Simulation summary

the palladium (111) [Fm-3m]/magnesium heptaboride (011) [Imma] interface was studied in r2SCAN+rVV10, where its minimum distance across the interface d_min equals 2.03 angstrom and its interfacial dipole equals 0.414 eV. P-62m TaN(11-20) on R-3m Bi3Se4(0001) was studied in r2SCAN+rVV10, where its minimum distance across the interface d_min equals 2.97 angstrom. the PdHg (101) [P4/mmm]/indium fluoride (0001) [R-3c] interface was studied in r2SCAN+rVV10, where its minimum distance across the interface d_min equals 2.33 angstrom and its interfacial dipole equals -1.78 eV. Within r2SCAN+rVV10, the silica (10-10) [P3221]/InGaN2 (010) [Pmc21] [wurtzite (10-10)] interface is found to have a minimum distance across the interface d_min of 1.77 angstrom. the palladium silicide (11-21) [P-62m]/aluminum antimonide (110) [F-43m] interface was studied in r2SCAN+rVV10, where its minimum distance across the interface d_min equals 2.50 angstrom and its interfacial dipole equals 0.57 eV. Within r2SCAN+rVV10, the gallium nitride (10-10) [P63mc]/silica (10-10) [P3221] interface is found to have a minimum distance across the interface d_min of 1.79 angstrom. C2/m Nb2Se(100) on Fmmm Rb2P3(001) was studied in r2SCAN+rVV10, where its minimum distance across the interface d_min equals 3.17 angstrom and its interfacial dipole equals 2.56 eV. Within r2SCAN+rVV10, the iridium (110) [Fm-3m]/barium titanate (100) [Amm2] interface is found to have a minimum distance across the interface d_min of 2.11 angstrom and an interfacial dipole of 0.371 eV. the Pt5Se4 (001) [P21/c]/ruthenium monosilicide (110) [P213] interface was studied in r2SCAN+rVV10, where its minimum distance across the interface d_min equals 2.48 angstrom and its interfacial dipole equals 0.19 eV. Within r2SCAN+rVV10, the platinum silicide (101) [Pnma]/digallium pentatelluride (100) [I4/m] interface is found to have a minimum distance across the interface d_min of 2.62 angstrom and an interfacial dipole of -0.60 eV. Within r2SCAN+rVV10, I4/mmm In(101) on P63/mmc TlInS2(0001) is found to have a minimum distance across the interface d_min of 3.18 angstrom and an interfacial dipole of 0.26 eV. Within r2SCAN+rVV10, the tantalum dioxide (100) [P42/mnm]/scandium aluminate (100) [Pnma] interface is found to have a minimum distance across the interface d_min of 1.90 angstrom and an interfacial dipole of 0.780 eV. Pm-3m NbRh3(110) on C2/m Al2O3(100) was studied in r2SCAN+rVV10, where its minimum distance across the interface d_min equals 2.21 angstrom and its interfacial dipole equals 0.512 eV. the SrAg5 (0001) [P6/mmm]/silica (101) [P41212] interface was studied in r2SCAN+rVV10, where its minimum distance across the interface d_min equals 2.26 angstrom and its interfacial dipole equals -2.99 eV. the molybdenum disilicide (101) [I4/mmm]/GST (0001) [P-3m1] interface was studied in r2SCAN+rVV10, where its minimum distance across the interface d_min equals 2.50 angstrom and its interfacial dipole equals 0.68 eV. Within r2SCAN+rVV10, the nickel disilicide (111) [Fm-3m]/silicon (111) [Fd-3m] interface is found to have a minimum distance across the interface d_min of 2.34 angstrom. Within r2SCAN+rVV10, the YAg (100) [Pm-3m]/scandium borate (10-14) [R-3c] interface is found to have a minimum distance across the interface d_min of 2.24 angstrom and an interfacial dipole of 0.36 eV. the bismuth silicon oxide (110) [I23]/silicon (111) [Fd-3m] interface was studied in r2SCAN+rVV10, where its minimum distance across the interface d_min equals 1.62 angstrom. Im-3m Mo(100) on R-3m B(01-12) was studied in r2SCAN+rVV10, where its minimum distance across the interface d_min equals 2.06 angstrom and its interfacial dipole equals -0.73 eV. the yttrium chromite (100) [Pnma]/LaSb5O12 (10-14) [R-3m] interface was studied in r2SCAN+rVV10, where its minimum distance across the interface d_min equals 1.98 angstrom. Within r2SCAN+rVV10, I4/mmm TiAl3(101) on Pnma BaSi2O5(100) is found to have a minimum distance across the interface d_min of 1.94 angstrom and an interfacial dipole of 3.72 eV. Within r2SCAN+rVV10, Pm-3m PdCu3(100) on P-421m AgYTe2(001) is found to have a minimum distance across the interface d_min of 2.59 angstrom and an interfacial dipole of 0.771 eV. Within r2SCAN+rVV10, P63/mmc C(0001) on Fm-3m HfO2(111) is found to have a minimum distance across the interface d_min of 3.02 angstrom and an interfacial dipole of -0.290 eV. the iron platinum (001) [P4/mmm]/lithium orthotantalate (001) [C2/c] interface was studied in r2SCAN+rVV10, where its minimum distance across the interface d_min equals 1.92 angstrom and its interfacial dipole equals 1.22 eV. Within r2SCAN+rVV10, the Mo3Te4 (01-12) [R-3]/bismuth diselenide (100) [C2/m] interface is found to have a minimum distance across the interface d_min of 2.55 angstrom and an interfacial dipole of 0.63 eV. Within r2SCAN+rVV10, Fm-3m LaBi(100) on P42/mnm MgF2(100) is found to have a minimum distance across the interface d_min of 2.47 angstrom and an interfacial dipole of -0.369 eV. Within r2SCAN+rVV10, the hafnium monosilicide (110) [Pnma]/iron monosilicide (110) [P213] interface is found to have a minimum distance across the interface d_min of 2.24 angstrom and an interfacial dipole of -1.20 eV. the nickel monoboride (111) [Cmcm]/AlGaN2 (010) [Pmc21] [wurtzite (10-10)] interface was studied in r2SCAN+rVV10, where its minimum distance across the interface d_min equals 1.46 angstrom and its interfacial dipole equals 0.782 eV. Within r2SCAN+rVV10, the molybdenum diphosphide (010) [Cmc21]/magnesium germanium phosphide (110) [I-42d] interface is found to have a minimum distance across the interface d_min of 2.13 angstrom and an interfacial dipole of 0.28 eV. Within r2SCAN+rVV10, the tantalum disilicide (10-10) [P6422]/beryllium oxide (11-20) [P63mc] interface is found to have a minimum distance across the interface d_min of 2.18 angstrom and an interfacial dipole of 0.21 eV. the silica (101) [P41212]/zinc germanium nitride (010) [Pna21] interface was studied in r2SCAN+rVV10, where its minimum distance across the interface d_min equals 1.73 angstrom. Within r2SCAN+rVV10, I4/mmm TiAl3(112) on Fm-3m SrO(100) is found to have a minimum distance across the interface d_min of 1.96 angstrom and an interfacial dipole of 3.49 eV.